Simulation summary

PBEsol predicts that the (010) facet of zirconium tantalum carbide (ZrTa5C6) in Cmmm, orthorhombic (6.7 Å thick) has a surface energy per unit area of 1.87 J m⁻².
HSE06 gives lanthanum tungsten oxide (LaWO3) in Pnma, orthorhombic a theoretical E_gap of 1.77 eV.
PET-OMat-S (machine-learned potential) predicts that the Y-Zn-Al-Ga compound Y6Zn3AlGa2 in Immm, orthorhombic (+1.2% [001] uniaxial strain) has a lowest zone-center optical phonon frequency (negative if imaginary) of 58.07 1/cm.
PBEsol predicts that Hg3Be3Se4Te2 in P3m1 has a B0 of 54 GPa.